Q: What does r²SCAN+U give for SrNi2F6 (space group P-31m, trigonal)?
A: The first moment of the normalized strontium partial phonon density of states is 138 1/cm, the first moment of the normalized nickel partial phonon density of states is 237 1/cm and the first moment of the normalized fluorine partial phonon density of states is 288 1/cm.

Q: What does r²SCAN+rVV10 give for MgSb2F12 (space group P-1, triclinic)?
A: The first moment of the normalized magnesium partial phonon density of states is 330 1/cm, the first moment of the normalized antimony partial phonon density of states is 246 1/cm and the first moment of the normalized fluorine partial phonon density of states is 333 1/cm.

Task: estimate the r2SCAN result for CuGa5Se8 (space group P-42m, tetragonal).
Answer: first moment of the normalized copper partial phonon density of states 119 1/cm, first moment of the normalized gallium partial phonon density of states 173 1/cm and first moment of the normalized selenium partial phonon density of states 153 1/cm

Q: What does r2SCAN give for LiPd (space group P-6m2)?
A: The first moment of the normalized lithium partial phonon density of states is 338 1/cm and the first moment of the normalized palladium partial phonon density of states is 124 1/cm.

Task: estimate the r2SCAN result for Zn(OH)2 (space group P2_12_12_1, orthorhombic).
Answer: first moment of the normalized zinc partial phonon density of states 178 1/cm, first moment of the normalized oxygen partial phonon density of states 427 1/cm and first moment of the normalized hydrogen partial phonon density of states 1697 1/cm

Q: What does r2SCAN give for Ni5Si (space group Cmmm, orthorhombic)?
A: The first moment of the normalized nickel partial phonon density of states is 214 1/cm and the first moment of the normalized silicon partial phonon density of states is 278 1/cm.

Task: estimate the r²SCAN+rVV10 result for Bi4Te5S (space group Cm, monoclinic).
Answer: first moment of the normalized bismuth partial phonon density of states 69 1/cm, first moment of the normalized tellurium partial phonon density of states 92 1/cm and first moment of the normalized sulfur partial phonon density of states 176 1/cm

Q: What does r2SCAN give for Na2Ge3P3 (space group C2/m)?
A: The first moment of the normalized sodium partial phonon density of states is 127 1/cm, the first moment of the normalized germanium partial phonon density of states is 179 1/cm and the first moment of the normalized phosphorus partial phonon density of states is 274 1/cm.

Task: estimate the r²SCAN+rVV10 result for Rb2NaPaTe4 (space group P2/m).
Answer: first moment of the normalized rubidium partial phonon density of states 73 1/cm, first moment of the normalized sodium partial phonon density of states 133 1/cm, first moment of the normalized protactinium partial phonon density of states 100 1/cm and first moment of the normalized tellurium partial phonon density of states 88 1/cm

Q: What does r²SCAN+rVV10 give for YAlC (space group Cmcm)?
A: The first moment of the normalized yttrium partial phonon density of states is 176 1/cm, the first moment of the normalized aluminum partial phonon density of states is 293 1/cm and the first moment of the normalized carbon partial phonon density of states is 499 1/cm.

Q: What does r²SCAN+rVV10 give for Ba2H2Se (space group P-3m1, trigonal)?
A: The first moment of the normalized barium partial phonon density of states is 87 1/cm, the first moment of the normalized hydrogen partial phonon density of states is 680 1/cm and the first moment of the normalized selenium partial phonon density of states is 113 1/cm.

Q: What does r2SCAN give for chenite Pb4Cu(SO4)2(OH)6?
A: The first moment of the normalized lead partial phonon density of states is 76 1/cm, the first moment of the normalized copper partial phonon density of states is 202 1/cm, the first moment of the normalized hydrogen partial phonon density of states is 1655 1/cm, the first moment of the normalized sulfur partial phonon density of states is 657 1/cm and the first moment of the normalized oxygen partial phonon density of states is 436 1/cm.

Q: What does r2SCAN give for AgCuHgGeS4 (space group I-4)?
A: The first moment of the normalized silver partial phonon density of states is 71 1/cm, the first moment of the normalized copper partial phonon density of states is 114 1/cm, the first moment of the normalized mercury partial phonon density of states is 53 1/cm, the first moment of the normalized germanium partial phonon density of states is 198 1/cm and the first moment of the normalized sulfur partial phonon density of states is 255 1/cm.

Task: estimate the r2SCAN result for BaAl2Ti2O8 (space group P-3, trigonal).
Answer: first moment of the normalized barium partial phonon density of states 81 1/cm, first moment of the normalized aluminum partial phonon density of states 474 1/cm, first moment of the normalized titanium partial phonon density of states 389 1/cm and first moment of the normalized oxygen partial phonon density of states 443 1/cm

Task: estimate the r²SCAN+U result for Dy2NiMnO6 double perovskite.
Answer: first moment of the normalized dysprosium partial phonon density of states 135 1/cm, first moment of the normalized nickel partial phonon density of states 241 1/cm, first moment of the normalized manganese partial phonon density of states 354 1/cm and first moment of the normalized oxygen partial phonon density of states 442 1/cm

Q: What does r²SCAN+U give for InWO2 (space group C2/m, monoclinic)?
A: The first moment of the normalized phonon density of states is 267 1/cm, the Debye temperature ΘD based on the mean phonon frequency ⟨ω⟩ is 513 K, the largest phonon band gap is 46 1/cm, the ZPE is 49.7 meV per atom and the constant-volume specific heat capacity at 298 K is 0.254 J/(g K).

Task: estimate the r2SCAN result for LaZnInS3 (space group Pnma).
Answer: first moment of the normalized lanthanum partial phonon density of states 104 1/cm, first moment of the normalized zinc partial phonon density of states 134 1/cm, first moment of the normalized indium partial phonon density of states 54 1/cm and first moment of the normalized sulfur partial phonon density of states 206 1/cm

Q: What does r2SCAN give for HfCuSi2 (space group P4/nmm, tetragonal)?
A: The first moment of the normalized hafnium partial phonon density of states is 130 1/cm, the first moment of the normalized copper partial phonon density of states is 176 1/cm and the first moment of the normalized silicon partial phonon density of states is 292 1/cm.

Q: What does r2SCAN give for Sr3FeN3 (space group Cmcm, orthorhombic)?
A: The first moment of the normalized strontium partial phonon density of states is 133 1/cm, the first moment of the normalized iron partial phonon density of states is 264 1/cm and the first moment of the normalized nitrogen partial phonon density of states is 388 1/cm.

Q: What does r2SCAN give for ecandrewsite (ZnTiO3)?
A: The first moment of the normalized zinc partial phonon density of states is 167 1/cm, the first moment of the normalized titanium partial phonon density of states is 322 1/cm and the first moment of the normalized oxygen partial phonon density of states is 439 1/cm.

Task: estimate the r2SCAN result for Th2N2Te (space group I4/mmm, tetragonal).
Answer: first moment of the normalized thorium partial phonon density of states 121 1/cm, first moment of the normalized nitrogen partial phonon density of states 465 1/cm and first moment of the normalized tellurium partial phonon density of states 81 1/cm

Task: estimate the r2SCAN result for Y3RhO6 (space group R-3, rhombohedral).
Answer: first moment of the normalized yttrium partial phonon density of states 197 1/cm, first moment of the normalized rhodium partial phonon density of states 238 1/cm and first moment of the normalized oxygen partial phonon density of states 420 1/cm

Q: What does r²SCAN+U give for Bi2MnSnO6 (space group R3, rhombohedral)?
A: The first moment of the normalized bismuth partial phonon density of states is 99 1/cm, the first moment of the normalized manganese partial phonon density of states is 192 1/cm, the first moment of the normalized tin partial phonon density of states is 206 1/cm and the first moment of the normalized oxygen partial phonon density of states is 377 1/cm.

Q: What does r2SCAN give for Ba2Gd2Si4O13 (space group C2/c, monoclinic)?
A: The first moment of the normalized barium partial phonon density of states is 100 1/cm, the first moment of the normalized gadolinium partial phonon density of states is 137 1/cm, the first moment of the normalized silicon partial phonon density of states is 587 1/cm and the first moment of the normalized oxygen partial phonon density of states is 481 1/cm.

Task: estimate the r2SCAN result for beta-V2N (space group P-31m, trigonal).
Answer: first moment of the normalized vanadium partial phonon density of states 276 1/cm and first moment of the normalized nitrogen partial phonon density of states 595 1/cm

Task: estimate the r2SCAN result for Sc2S3 (space group R-3).
Answer: first moment of the normalized scandium partial phonon density of states 209 1/cm and first moment of the normalized sulfur partial phonon density of states 238 1/cm

Q: What does r²SCAN+rVV10 give for K2AgBi (space group Cmcm, orthorhombic)?
A: The first moment of the normalized potassium partial phonon density of states is 98 1/cm, the first moment of the normalized silver partial phonon density of states is 77 1/cm and the first moment of the normalized bismuth partial phonon density of states is 69 1/cm.

Q: What does r2SCAN give for La2Si2O7 (space group P2_1/c, monoclinic)?
A: The first moment of the normalized lanthanum partial phonon density of states is 133 1/cm, the first moment of the normalized silicon partial phonon density of states is 580 1/cm and the first moment of the normalized oxygen partial phonon density of states is 453 1/cm.

Task: estimate the r2SCAN result for LaPdGe2 (space group Cmcm).
Answer: first moment of the normalized lanthanum partial phonon density of states 99 1/cm, first moment of the normalized palladium partial phonon density of states 131 1/cm and first moment of the normalized germanium partial phonon density of states 149 1/cm

Task: estimate the r2SCAN result for EuSnTeO6 (space group P312).
Answer: first moment of the normalized phonon density of states 340 1/cm, Debye temperature ΘD based on the mean phonon frequency ⟨ω⟩ 653 K, ZPE 63.3 meV per atom and constant-volume specific heat capacity at 298 K 0.353 J/(g K)

Q: What does r2SCAN give for Zr3Ti2Ga3 (space group P6_3/mcm, hexagonal)?
A: The first moment of the normalized zirconium partial phonon density of states is 154 1/cm, the first moment of the normalized titanium partial phonon density of states is 204 1/cm and the first moment of the normalized gallium partial phonon density of states is 165 1/cm.

Q: What does r2SCAN give for Na2WTe4O12 (space group C2/c, monoclinic)?
A: The first moment of the normalized sodium partial phonon density of states is 176 1/cm, the first moment of the normalized tungsten partial phonon density of states is 190 1/cm, the first moment of the normalized tellurium partial phonon density of states is 178 1/cm and the first moment of the normalized oxygen partial phonon density of states is 421 1/cm.